First-principles data

monoclinic BiTlO2 (space group P2) | HSE06 with spin-orbit coupling | HSE06 band-gap energy (SOC included) 1.40 eV | HSE06 spin splitting at the valence band maximum 7 meV | CBM spin splitting (HSE06) 318 meV | Rashba parameter at the conduction band minimum (HSE06) 1.25 eV Å | proportion of conduction band edge spin polarization along one axis, HSE06 hybrid functional 60 % | overall single-axis fraction of the CBM spin texture (HSE06) 60 %
orthorhombic ZnSrAsP (space group Imm2) | HSE06 with spin-orbit coupling | HSE06 band-gap energy (SOC included) 0.30 eV | HSE06 spin splitting at the valence band maximum 0.000 meV | CBM spin splitting (HSE06) 139 meV | valley splitting at the valence band maximum (HSE06) 0.000 meV | HSE06+SOC band gap indirectness (E_dir − Eg) 0.16 eV
orthorhombic Ra2SbTe2F3 (space group Aem2) | HSE06 with spin-orbit coupling | HSE06 band-gap energy (SOC included) 0.57 eV | HSE06 spin splitting at the valence band maximum 111 meV | CBM spin splitting (HSE06) 122 meV | valley splitting at the valence band maximum (HSE06) 111 meV | HSE06+SOC band gap indirectness (E_dir − Eg) 0.00 eV
trigonal Bi3La2Te3I9 (space group P31m) | HSE06 with spin-orbit coupling | HSE06 band-gap energy (SOC included) 0.79 eV | HSE06 spin splitting at the valence band maximum 188 meV | Rashba parameter at the valence band maximum (HSE06) 1.70 eV Å | proportion of spin along one axis at the top of the valence band (HSE06 functional) 50 % | HSE06 overall share of valence-band-edge spins along a single axis 50 % | CBM spin splitting (HSE06) 163 meV
Tl2O (space group P42/mnm) | HSE06 with spin-orbit coupling | HSE06 band-gap energy (SOC included) 0.72 eV | HSE06 spin splitting at the valence band maximum 0.000 meV | Rashba parameter at the valence band maximum (HSE06) 0.00 eV Å | CBM spin splitting (HSE06) 0.000 meV | Rashba parameter at the conduction band minimum (HSE06) 0.00 eV Å | valley splitting at the valence band maximum (HSE06) 0.000 meV
orthorhombic Ga3Sb2HTe (space group Cmc21) | HSE06 with spin-orbit coupling | HSE06 band-gap energy (SOC included) 1.29 eV | HSE06 spin splitting at the valence band maximum 15 meV | Rashba parameter at the valence band maximum (HSE06) 0.86 eV Å | proportion of spin along one axis at the top of the valence band (HSE06 functional) 100 % | HSE06 overall share of valence-band-edge spins along a single axis 100 % | CBM spin splitting (HSE06) 31 meV
orthorhombic BiZnCa2As (space group Cmc21) | HSE06 with spin-orbit coupling | HSE06 band-gap energy (SOC included) 0.41 eV | HSE06 spin splitting at the valence band maximum 34 meV | Rashba parameter at the valence band maximum (HSE06) 1.10 eV Å | CBM spin splitting (HSE06) 35 meV | Rashba parameter at the conduction band minimum (HSE06) 1.07 eV Å | proportion of conduction band edge spin polarization along one axis, HSE06 hybrid functional 82 %
monoclinic CdTlAsTe3 (space group Pc) | HSE06 with spin-orbit coupling | HSE06 band-gap energy (SOC included) 0.81 eV | HSE06 spin splitting at the valence band maximum 139 meV | Rashba parameter at the valence band maximum (HSE06) 0.93 eV Å | proportion of spin along one axis at the top of the valence band (HSE06 functional) 95 % | HSE06 overall share of valence-band-edge spins along a single axis 95 % | CBM spin splitting (HSE06) 66 meV
Cs3Tl4Ca2Cl11 (space group Imm2) | HSE06 with spin-orbit coupling | HSE06 band-gap energy (SOC included) 3.70 eV | HSE06 spin splitting at the valence band maximum 7 meV | CBM spin splitting (HSE06) 173 meV | valley splitting at the valence band maximum (HSE06) 0.000 meV | HSE06+SOC band gap indirectness (E_dir − Eg) 0.23 eV
trigonal In3Se2Cl5 (space group P3) | HSE06 with spin-orbit coupling | HSE06 band-gap energy (SOC included) 3.11 eV | HSE06 spin splitting at the valence band maximum 33 meV | Rashba parameter at the valence band maximum (HSE06) 0.12 eV Å | proportion of spin along one axis at the top of the valence band (HSE06 functional) 100 % | HSE06 overall share of valence-band-edge spins along a single axis 100 % | CBM spin splitting (HSE06) 3 meV
Sr5Pb3TeBr14 (space group Imm2) | HSE06 with spin-orbit coupling | HSE06 band-gap energy (SOC included) 2.13 eV | HSE06 spin splitting at the valence band maximum 248 meV | Rashba parameter at the valence band maximum (HSE06) 1.45 eV Å | proportion of spin along one axis at the top of the valence band (HSE06 functional) 100 % | HSE06 overall share of valence-band-edge spins along a single axis 100 % | CBM spin splitting (HSE06) 64 meV
cubic NiK2Br6 (space group Fm-3m) | HSE06 with spin-orbit coupling | HSE06 band-gap energy (SOC included) 0.67 eV | HSE06 spin splitting at the valence band maximum 0.000 meV | Rashba parameter at the valence band maximum (HSE06) 0.00 eV Å | CBM spin splitting (HSE06) 0.000 meV | Rashba parameter at the conduction band minimum (HSE06) 0.00 eV Å